DFT results

According to SevenNet-0 (machine-learned potential), YAgTi2O6 in Pmn21 has a unit cell volume (Z = 2) of 231.0 Å³ and a volume per atom of 11.55 Å³.